Simulation summary

orthorhombic CaZrO3(010) covered by fcc Ag(110), lattice match 4 | r²SCAN+rVV10 with HSE06 band edges (remark: this method failed a lab check: a barrier's change between two metals on one substrate) | Schottky barrier height for electrons: 2.02 eV | Schottky barrier height for holes: 3.62 eV
CrS2 [R-3m] | r²SCAN+rVV10 | closest Cr–S contact distance: 2.36 Å
InGaS3 [C2/m] | r²SCAN+rVV10 | energy above the convex hull: 97 meV atom⁻¹ | cohesive energy per atom: 3.69 eV/atom | crystallographic density Dx: 4.03 g/cm³
Ca2NiSi [R3m] | r²SCAN+rVV10 | electric field gradient Vzz at Ni: 3.66 ×10²¹ V/m² | EFG asymmetry parameter η at the Ni site: 0.00 | unsigned quadrupole coupling constant (QCC) of Ni: 14.3 MHz | highest ν_NQR(Ni): 7.17 MHz | electric field gradient Vzz at Si: 3.22 ×10²¹ V/m² | EFG asymmetry parameter η at the Si site: 0.00
tetragonal CuAlS2(110)/rock-salt NaI(110) heterointerface | r²SCAN+rVV10 with HSE06 band edges | hole barrier from CuAlS2 into NaI: 1.14 eV | electron barrier from NaI into CuAlS2: -0.193 eV
AgOF2 [C2] | r²SCAN+rVV10 | average on-site force constant of Ag: 220 N/m | average on-site force constant of O: 405 N/m | average on-site force constant of F: 97 N/m
copper phosphide (Cu8P) [I4/mmm], (100) surface, 7.6 Å thick film | r²SCAN+D3(BJ) | surface energy per unit area: 2.06 J m⁻²
junction between GaAs and AlP1−xSbx (x = 0.5625) on a (001) GaAs substrate | HSE06 with spin–orbit coupling | calculated bandgap of GaAs: 1.30 eV | calculated bandgap of AlP0.4375Sb0.5625: 1.03 eV
Ni3Bi2S2 [C2/m], (111) surface, ending in half a plane of Ni over S | r2SCAN meta-GGA | vertical relaxation of surface nickel (negative towards the centre of the slab): -0.51 Å
lanthanum platinum germanide (LaPtGe) [I41md] | revTPSS (remark: doubtful: it includes the strain energy of another functional's geometry) | E_f: -1.07 eV/atom
potassium sodium gold oxide (KNa2AuO2) [Pnnm] | r2SCAN meta-GGA | calculated smallest direct gap including spin–orbit coupling (SOC): 2.49 eV
intermetallic FePt3 [P63/mmc] | r2SCAN meta-GGA | plasma frequency: 4.95 eV | RMS Fermi velocity: 4.99 ×10⁵ m/s | interconnect figure of merit ρλ: 12.1 ×10⁻¹⁶ Ω m² | smallest principal plasma frequency: 4.66 eV | maximum plasma frequency: 5.49 eV | best-axis ρλ: 10.1 ×10⁻¹⁶ Ω m²
orthorhombic SrZrO3(010)/tetragonal AlInP2(100) [zincblende (110)], lattice match 4 | r²SCAN+rVV10 | work of separation W_sep: 1.36 J m⁻² | closest atomic contact across the interface: 1.79 Å | dipole-induced potential shift at the interface: -2.35 eV
intermetallic La2MgIn2 [C2/m] | r2SCAN meta-GGA | electric field gradient Vzz at Mg: -0.91 ×10²¹ V/m² | EFG asymmetry parameter η at the Mg site: 0.97 | unsigned quadrupole coupling constant (QCC) of Mg: 4.39 MHz | highest ν_NQR(Mg): 1.17 MHz
RhSi3P3 [P1] | r2SCAN meta-GGA | elastic constant C11: 222 GPa | elastic constant C12: 89.0 GPa | elastic constant C13: 84.0 GPa | elastic constant C22: 225 GPa | elastic constant C23: 78.5 GPa | elastic constant C33: 236 GPa
iridium sulfide (Ir2S3) [R-3c] | r2SCAN meta-GGA | r.m.s. amplitude of thermal vibration of Ir along the c-axis at T = 298 K: 0.054 Å | square root of the mean-square displacement (MSD) of Ir along an axis normal to c at 298 K: 0.051 Å | r.m.s. amplitude of thermal vibration of S along the c-axis at T = 298 K: 0.061 Å | square root of the mean-square displacement (MSD) of S along an axis normal to c at 298 K: 0.057 Å